First-principles data

Q: What does GGA-PBEsol give for CsLiSn4Cl10 (cesium lithium tin chloride) (space group I422, No. 97)?
A: The unit cell volume is 850.8 Å³, the number of atoms in the cell is 32 and the volume per atom is 26.59 Å³.

Q: What does GGA-PBEsol give for Cu2GeHgSSe3 (space group Cm, No. 8)?
A: The volume of the conventional unit cell (Z = 2) is 350.1 Å³ and the volume per atom is 21.88 Å³.

Q: What does PET-OMAD-S (machine-learned potential) give for wurtzite indium antimonide?
A: The volume of the unit cell is 138.4 Å³ and the number of atoms in the cell is 4.

Task: estimate the GGA-PBEsol result for Zr4RuAu intermetallic (space group P4/mmm, No. 123).
Answer: conventional cell volume 116.6 Å³ and number of formula units Z 1

Task: estimate the HSE result for O12PY6 (space group R-3, No. 148).
Answer: volume of the unit cell (hexagonal axes, Z = 3) 731.4 Å³

Q: What does r²SCAN give for IrHgIn3 intermetallic (space group Pm-3m, No. 221)?
A: The unit cell volume (5 atoms) is 138.1 Å³.

Q: What does GGA-PBE give for K2Ga3 intermetallic (space group I4/mmm, No. 139)?
A: The cell volume is 574.4 Å³ and the number of atoms in the cell is 20.

Task: estimate the r2SCAN+U result for rhombohedral lithium iron(III) phosphate.
Answer: volume of the conventional unit cell (hexagonal axes) 1355 Å³ and number of formula units Z 6